| crystal | space group | functional | unit cell volume [Å³] | number of formula units Z |
|---|---|---|---|---|
| cubic Cu3 In1 | Pm-3m | r²SCAN | 55.44 | 1 |